Simulation summary

Al4AsSb3 (space group Amm2), at 2 GPa; DFT-PBEsol; lowest q = 0 optical phonon frequency ν_opt (minus sign if imaginary) 40.18 1/cm; direction-averaged lattice contribution to the thermal conductivity at 300 K 26.28 W m⁻¹ K⁻¹; mean κ_lat of the monoisotopic crystal at T = 300 K 26.71 W m⁻¹ K⁻¹
triclinic Ba(AsF6)F (space group P-1); DFT (r2SCAN); ω_max 742 1/cm; highest zone-centre LO frequency 742 1/cm; mean vibrational frequency 308 1/cm; equivalent Debye temperature for the first phonon frequency moment 591 K; width of the largest phonon bandgap 134 1/cm; zero-point energy 57.3 meV atom⁻¹